DFT results

r2SCAN+rVV10 gives orthorhombic AuCl2Li (Ibam, #72) a calculated density of 5.26 g/cc, a ΔE vs. competing phases of 56 meV/atom and an E_coh per atom of 3.19 eV/atom.